Computed values

According to MACE-MPA-0 (machine-learned potential), SnWO5 (I4mm) has a unit cell volume of 271.3 Å³ and a number of formula units Z of 2. At the CHGNet 0.3.0 (machine-learned potential) level, rock-salt TiC shows a unit cell volume of 81.38 Å³, a number of formula units Z of 4 and a volume per atom of 10.17 Å³. At the r²SCAN level, tetragonal Cs1 La1 O6 Pb2 (P4/mmm, tetragonal) shows a unit cell volume (Z = 1) of 156.6 Å³. According to r²SCAN, VRu3 (Pmm2) has a unit cell volume (Z = 1) of 53.76 Å³ and a volume per atom of 13.44 Å³. At the r²SCAN level, cubic Ba2 Nb1 O6 Zr1 (Fm-3m, cubic) shows a unit cell volume (40 atoms) of 572.4 Å³ and a volume per atom of 14.31 Å³. According to MEAM (force field), Cu3Pt (Pm-3m) has a unit cell volume (4 atoms) of 50.87 Å³. At the r2SCAN+rVV10 level, tetragonal Ga4 Ge1 Sb2 Se1 (I-42m, tetragonal) shows a unit cell volume of 415.7 Å³, a number of atoms in the cell of 16 and a volume per atom of 25.98 Å³. At the r²SCAN level, trigonal Ag2 Al13 (P-3m1, trigonal) shows a unit cell volume of 241.5 Å³ and a number of atoms in the cell of 15.